Simulation summary

Task: estimate the r2SCAN+U shifted to the HSE06 gap result for Sr2MnNbO6 (strontium manganese niobium oxide) (I4/mmm).
Answer: calculated absorption onset energy minus bandgap 0.48 eV, lowest photon energy with direct absorption coefficient α_dir ≥ 10 μm⁻¹ 4.70 eV, direct-transition absorption coefficient α(589 nm) 0.00 per μm and ideal solar cell efficiency for a 0.5 μm thick absorber with direct absorption only 5.6 %

Task: estimate the r2SCAN+rVV10 shifted to the HSE06 gap result for C22H30N4O2 (P-1).
Answer: calculated absorption onset energy minus bandgap 0.01 eV, lowest photon energy with direct absorption coefficient α_dir ≥ 10 μm⁻¹ 2.45 eV, direct-transition absorption coefficient α(589 nm) 0.00 per μm and ideal solar cell efficiency for a 0.5 μm thick absorber with direct absorption only 13.0 %

Task: estimate the r2SCAN+rVV10 shifted to the HSE06 gap result for Bi4VTe7 (bismuth vanadium telluride) (P-3m1).
Answer: calculated absorption onset energy minus bandgap 0.07 eV, lowest photon energy with direct absorption coefficient α_dir ≥ 10 μm⁻¹ 1.48 eV, direct-transition absorption coefficient α(589 nm) 37 per μm and ideal solar cell efficiency for a 0.5 μm thick absorber with direct absorption only 28.7 %

Q: What does r2SCAN shifted to the HSE06 gap give for Li4Ce3YSe8 (lithium cerium yttrium selenide) (R-3m)?
A: The calculated absorption onset energy minus bandgap is 0.14 eV, the lowest photon energy with direct absorption coefficient α_dir ≥ 10 μm⁻¹ is 4.48 eV, the direct-transition absorption coefficient α(589 nm) is 0.00 per μm and the ideal solar cell efficiency for a 0.5 μm thick absorber with direct absorption only is 9.8 %.

Q: What does r2SCAN shifted to the HSE06 gap give for Na2In2ZrS6 (sodium indium zirconium sulfide) (C2/m)?
A: The calculated absorption onset energy minus bandgap is 0.22 eV, the lowest photon energy with direct absorption coefficient α_dir ≥ 10 μm⁻¹ is 2.64 eV, the direct-transition absorption coefficient α(589 nm) is 0.00 per μm and the ideal solar cell efficiency for a 0.5 μm thick absorber with direct absorption only is 12.7 %.

Q: What does r2SCAN+rVV10 shifted to the HSE06 gap give for SrAgSb (strontium silver antimonide) (P63/mmc)?
A: The calculated absorption onset energy minus bandgap is 0.59 eV, the lowest photon energy with direct absorption coefficient α_dir ≥ 10 μm⁻¹ is 1.92 eV, the direct-transition absorption coefficient α(589 nm) is 14 per μm and the ideal solar cell efficiency for a 0.5 μm thick absorber with direct absorption only is 7.7 %.

Task: estimate the r2SCAN shifted to the HSE06 gap result for MnSc2S4 (manganese scandium sulfide) (C2/m).
Answer: calculated absorption onset energy minus bandgap 0.18 eV, lowest photon energy with direct absorption coefficient α_dir ≥ 10 μm⁻¹ 2.88 eV, direct-transition absorption coefficient α(589 nm) 0.00 per μm and ideal solar cell efficiency for a 0.5 μm thick absorber with direct absorption only 15.6 %

Task: estimate the r2SCAN shifted to the HSE06 gap result for Li4RhSnO6 (lithium rhodium tin oxide) (C2).
Answer: calculated absorption onset energy minus bandgap 0.04 eV, lowest photon energy with direct absorption coefficient α_dir ≥ 10 μm⁻¹ 1.95 eV and ideal solar cell efficiency for a 0.5 μm thick absorber with direct absorption only 20.8 %